Calculations on CdAl4As4S (Cm) with r2SCAN+rVV10 yield a unit-cell volume (Z = 2) of 460.4 Å³. Calculations on SeO$_{2}$ (Pbcm) with r2SCAN+rVV10 yield a unit cell volume of 167.4 Å³ and a number of atoms in the cell of 12. Calculations on AgGaGeSe4 (I-4) with r2SCAN+rVV10 yield a conventional cell volume of 347.6 Å³ and a number of atoms in the cell of 14. With HSE, we obtain for Na$_{2}$MgZrSeS$_{3}$ (P1) a cell volume V of 333.5 Å³ and a number of atoms in the cell of 16. With MS0, we obtain for TiNbMoGe (P4mm) a volume of the unit cell of 63.84 Å³, a number of atoms in the cell of 4 and a volume per atom of 15.96 Å³. Calculations on Ru$_{2}$O$_{5}$ (C2/m) with HSE yield a unit-cell volume (14 atoms) of 172.3 Å³. With SCAN, we obtain for B1 LiCl a unit cell volume of 133.0 Å³, a number of atoms in the cell of 8 and a volume per atom of 16.62 Å³. With HSE12, we obtain for NaPdPS$_{4}$ (I4/mcm) a cell volume of 679.6 Å³, a number of formula units Z of 4 and a volume per atom of 24.27 Å³.